Crystal & Space group & Theory & Result \\
\hline
RbNp2Cl11 & Ibam, orthorhombic & r²SCAN+U & closest Np–Cl contact distance 2.47 Å; closest Rb–Cl contact distance 3.48 Å \\
La3Ni2Sn3 & Cmcm, orthorhombic & r²SCAN & closest Ni–Sn contact distance 2.62 Å; closest La–Sn contact distance 3.21 Å; closest La–Ni contact distance 3.24 Å \\
KCuBr2F & P21/m, monoclinic & r²SCAN+rVV10 & closest Cu–F contact distance 1.85 Å; closest Cu–Br contact distance 2.35 Å; closest K–F contact distance 2.55 Å \\
Ni5Ir & P4/mmm, tetragonal & r²SCAN & closest Ni–Ni contact distance 2.45 Å; closest Ir–Ir contact distance 2.56 Å \\
Y4Ga5Si2 & P2/m, monoclinic & r²SCAN & closest Si–Si contact distance 2.32 Å; closest Ga–Si contact distance 2.44 Å; closest Ga–Ga contact distance 2.57 Å; closest Y–Si contact distance 2.98 Å; closest Y–Ga contact distance 3.00 Å \\
LaAuAl & Imm2 & r²SCAN & closest Au–Al contact distance 2.69 Å; closest La–Al contact distance 3.17 Å; closest La–Au contact distance 3.20 Å \\
NaTl2In3I6 & C2/m, monoclinic & r²SCAN+rVV10 & closest Na–I contact distance 3.03 Å; closest In–I contact distance 3.33 Å; closest Tl–I contact distance 3.40 Å \\
Na2LaCeTi4O12 & C2 & r²SCAN+U & closest Ti–O contact distance 1.94 Å; closest Ce–O contact distance 2.39 Å; closest La–O contact distance 2.42 Å; closest Na–O contact distance 2.42 Å \\
Ca3La2 & R-3m, rhombohedral & r²SCAN & closest La–La contact distance 3.72 Å; closest Ca–Ca contact distance 3.87 Å \\
SnMoF6 & P-1 & r²SCAN+U & closest Mo–F contact distance 1.95 Å; closest Sn–F contact distance 2.35 Å \\
Mg3Sn2O7 & Cmc21 & r²SCAN & closest Mg–O contact distance 2.00 Å; closest Sn–O contact distance 2.04 Å \\
Y6AlS3 & P21/m, monoclinic & r²SCAN+rVV10 & closest Y–S contact distance 2.69 Å; closest Y–Al contact distance 2.98 Å \\